Calculations on AlIn₈La₂ (space group P4/mmm) with r²SCAN yield a real part of the dielectric function at 633 nm of -18 and a dielectric loss factor ε″ at 633 nm wavelength of 20.
With HSE06, we obtain for ruthenium diffusing interstitially in θ-aluminum oxide (q = +1, unpaired electrons: 1) (remark: this method missed its lab check) a [0 1 0] migration barrier of 0.57 eV.